DFT results

formula, symmetry, case, method, result
Zn₂CdHgS₄, P-42m, -, GGA-PBEsol, E_form -0.61 eV per atom
Ni₁₂Ga₃Sn, P4/mmm, -, r²SCAN, mean net atomic charge of Ni from Bader analysis -0.16 e; mean net atomic charge of Ga from Bader analysis 0.45 e; mean net atomic charge of Sn from Bader analysis 0.60 e
stannite-type Cu₂ZnSiS₄, -, -, r²SCAN shifted to the HSE06 gap, n(0) 2.50; high-frequency relative permittivity 6.24; index of refraction at 589 nm 2.64; long-wavelength Δn 0.066; birefringence at a wavelength of 589 nm 0.080; photon energy hν at the 1 per micron onset of direct absorption 2.67 eV
Mg₂GaAl₃O₈, R3m, -2.4% (10-10) biaxial strain, GGA-PBEsol, E(ε) − E(0) 13.69 meV/atom; average of the two in-plane principal stresses (tension taken as positive) -9.387 GPa
Hg₃S₂I₂, Imma, -, r²SCAN+rVV10, C44 10.5 GPa; C55 13.3 GPa; C66 11.2 GPa
wurtzite ZnO, -, Si_Zn–S_O pair, HSE, binding energy E_b for S_O[0] + Si_Zn[+2] -> (S_O–Si_Zn)[+2] (positive if bound) -0.64 eV
K₃Co(CN)₆, P2₁/c, -, r²SCAN, mean net atomic charge of K from Bader analysis 0.89 e; mean net atomic charge of Co from Bader analysis 1.01 e; mean net atomic charge of C from Bader analysis 0.86 e; mean net atomic charge of N from Bader analysis -1.47 e
CeIrIn₂, Cmcm, -, r²SCAN, V_zz(In) 8.56 ×10²¹ V/m²; In quadrupolar asymmetry parameter η_Q 0.19; magnitude of C_Q(In) 160 MHz; In NQR frequency ν_NQR (highest line) 26.6 MHz